Within r2SCAN, aluminum molybdenum oxide (Al2MoO6) [P42/mnm] is found to have a ∂E_g/∂p of -0.8 meV/GPa, a calculated dE_g/d ln V of 0.19 eV, a calculated slope of the minimum direct gap vs. ln(V/V_0) of 0.19 eV and a bulk modulus B of 232 GPa.
EuSbO2I [Cmcm] was studied in r2SCAN, where its distance between the nearest antimony and oxygen atoms equals 2.11 Å, its distance between the nearest europium and oxygen atoms equals 2.52 Å and its distance between the nearest europium and iodine atoms equals 3.40 Å.
Within r2SCAN, thallium bismuth magnesium oxide (TlBiMg2O6) [R3] is found to have an E_above_hull of 0.0 meV atom⁻¹, an E_coh per atom of 4.21 eV atom⁻¹, a ρ of 7.65 g/cc and a ΔH_f (incl. SOC) of -1.670 eV atom⁻¹.
CsZn2HP2O8 [Cmce] was studied in r2SCAN, where its distance between the nearest hydrogen and oxygen atoms equals 1.20 Å, its distance between the nearest phosphorus and oxygen atoms equals 1.53 Å, its distance between the nearest zinc and oxygen atoms equals 1.93 Å and its distance between the nearest cesium and oxygen atoms equals 3.15 Å.
CeNi intermetallic [Cmcm] was studied in r2SCAN, where its average volume per atom equals 20.1 Å³/atom.
Within Boltzmann equation in PBEsol, AgAlTe2 [I-42d] (temperature: 300) is found to have an average lattice thermal conductivity at room temperature from the Boltzmann transport equation (PBEsol) of 2.13 W/(m K), a smallest eigenvalue of κ_lat (PBEsol, phonon BTE, T = 300 K) of 2.04 W/(m K), a κ_L,max/κ_L,min at room temperature from the PBEsol phonon BTE of 1.07, a phonon ⟨Γ/ω⟩ at room temperature (PBEsol, BTE) of 2.31 % and a fraction of lattice thermal conductivity due to wave-like tunneling at room temperature from the Boltzmann transport equation with PBEsol of 3.79 %.
Within r²SCAN+rVV10, cadmium zinc selenide (CdZnSe2) [P3m1] is found to have a max. phonon frequency of 240 cm-1, a highest zone-centre LO frequency of 240 cm-1, a phonon band centre of 137 cm-1, a Debye temperature θ_D from the average phonon frequency of 264 K, a largest gap in the vibrational density of states (VDOS) of 9 cm-1 and a zero-point energy (ZPE) of 25.6 meV atom⁻¹.
MnNiIr2 intermetallic [P4/mmm] was studied in r2SCAN, where its distance between the nearest manganese and iridium atoms equals 2.61 Å and its distance between the nearest nickel and iridium atoms equals 2.61 Å.
Sc3AgIn2 [P4/mmm] was studied in PET-MAD-S 1.6 (machine-learned potential) (remark: without LO-TO splitting), where its highest Γ-point phonon frequency equals 206 cm-1.
Within PBEsol, NaLi3Sr2S4 [Cm] is found to have a mean electronic dielectric constant ε_∞ of 4.300 and a static refractive index n(0) averaged over directions of 2.074.
Within r2SCAN, LaYAg intermetallic [I4mm] is found to have a distance between the nearest yttrium and silver atoms of 3.08 Å and a distance between the nearest lanthanum and silver atoms of 3.37 Å.
RuPSe [P21/c] (under biaxial strain of +0.75% in the (001) plane) was studied in PET-OMat-S (machine-learned potential), where its average volume per atom equals 16.8 Å³/atom.
Fe2In intermetallic [P-3m1] was studied in LDA, where its electronic DOS in a window of about ±0.2 eV centered on the Fermi energy equals 0.635 states/eV per atom, its average electron speed at the Fermi level equals 4.157 10⁵ m/s, its degree of spin polarisation around E_F equals -36.27 % and its maximum spin magnetic moment on a single atom equals 2.178 μB.
Within rev-vdW-DF2, In2Al2AsSb3 [Pmm2] (remark: doubtful: the gap is so narrow that the bands may be inverted) is found to have a directionally averaged hole effective mass (harmonic mean) of 0.056 m_0.
TlCuScBr6 [C2] was studied in r²SCAN+U+rVV10, where its average volume per atom equals 30.9 Å³/atom.
Ba2La2Si3Ge [Cm] was studied in MACE-MPA-0 (machine-learned potential), where its VRH shear modulus G equals 25.26 GPa, its VRH Young's modulus equals 62.37 GPa, its maximum zone-centre phonon frequency ω_max of the modelled cell equals 287.9 cm-1, its energy relative to the composition-weighted average of BaLaSi2 and BaLaGe2 in their Cmcm forms equals 7.552 meV atom⁻¹, its ν (Hill average) equals 0.234 and its polycrystalline longitudinal elastic wave velocity v_l equals 3.793 km s⁻¹.
BaSrNF [R3m] was studied in r2SCAN, where its dimensionless Fröhlich coupling strength for electrons equals 1.71, its polaronic binding energy of a conduction electron equals 81 meV, its effective mass of the electron polaron equals 0.53 m_0 and its mean polar LO phonon energy equals 47 meV.
InAgZn [P-6m2] was studied in HSE06, where its lowest q = 0 optical phonon frequency ν_opt (minus sign if imaginary) equals 17.87 cm-1.
Within r2SCAN, LaZn2Al2 intermetallic [P4/nmm] is found to have an EFG tensor eigenvalue V_zz for La of 5.41 ×10²¹ V/m², an EFG asymmetry parameter η at the La site of 0.00, an absolute value of eQV_zz/h at the lanthanum nucleus of 26.9 MHz and a maximum lanthanum nuclear quadrupole resonance (NQR) frequency of 5.77 MHz.
The (101) surface of Rh2PdSi2 [P4/mbm] (10.3 Å film) was studied in HSE06 (remark: doubtful: it includes the strain energy of another functional's geometry), where its surface energy γ equals 1.94 J/m².
Within r²SCAN+rVV10 with HSE06 band edges, a bilayer with In2Se3-oct on top of PdS2 (remark: this method failed a lab check: barrier for holes) is found to have a valence-band edge of PdS2 above that of In2Se3-oct of 0.618 eV.
Electrons in CdSnAsP [I212121] was studied in r²SCAN+SOC (remark: The undoped crystal's own electrons and holes change the coefficient by 10 μV/K or more up to 10¹⁸ per cm³ at 900 K, and the second set's often at heavier doping and lower temperature too. Those values hang on the gap, and on giving electrons and holes the same relaxation time. r2SCAN usually makes a gap too narrow. HSE06 gives these bands a gap of 0.75 eV), where its thermopower at 600 K for a doping level of 1e+18 cm⁻³ equals -202 μV K⁻¹ and its thermopower at 600 K for a doping level of 1e+19 cm⁻³ equals -81 μV K⁻¹.
Within r²SCAN shifted to the HSE06 gap, LaB2O4Cl [P-1] is found to have a principal refractive index at 589 nm (axis inclined 11° to c) of 1.74, an index of refraction at 42° to the b-axis for a wavelength of 589 nm of 1.77 and a refractive index at 589 nm in a direction 25° from the a axis of 1.78.
Within GW (G0W0@HSE06), HfZr2SeS5 [Cm] is found to have a calculated E_gap of 1.87 eV.
Within r²SCAN+rVV10 with HSE06 band edges, tetragonal LaOCl (001) on cubic LiCl (100) is found to have a valence-band edge of LaOCl above that of LiCl of -0.225 eV and a conduction-band edge of LaOCl above that of LiCl of -2.52 eV.
ilmenite-type MnSnO3 was studied in HSE06, where its max. atomic moment equals 4.22 μB, its magnetization equals 0.00 T and its energy by which FM order is favored over the best competing order equals -19 meV per magnetic atom.
Within vdW-DF2, LaV2Si2C [P4/mmm] is found to have an average volume per atom of 16.5 Å³/atom.
lanthanum copper palladium oxide (La2CuPdO6) [P21/c] was studied in r2SCAN, where its magnetization equals 0.095 T and its Fermi-level spin polarization equals -100 %.
CuClI [P-1] (P-1 order with 62% unlike pairs) was studied in LDA (remark: doubtful: it includes the strain energy of another functional's geometry), where its ΔE relative to the P-1 ordered structure (54% unlike pairs) equals 29.69 meV atom⁻¹.
Within r2SCAN, zirconium tin oxide (ZrSnO4) [Cmmm] is found to have a calculated smallest direct gap of 2.84 eV.
Within r2SCAN, hafnium zinc tin carbide (Hf4ZnSnC2) [P-6m2] is found to have an occupation n_5d per Hf atom of 3.0, a normalized first moment of the occupied Hf 5d projected density of states about E_F of -2.78 eV, an occupation n_3d per Zn atom of 9.9, a normalized first moment of the occupied Zn 3d projected density of states about E_F of -6.76 eV, an occupation n_5s per Sn atom of 1.4 and a normalized first moment of the occupied Sn 5s projected density of states about E_F of -7.78 eV.
Within r²SCAN+rVV10, iron cobalt silicide (Fe2Co5Si) [Pbam] is found to have a net magnetization of 1.65 Bohr magnetons per atom.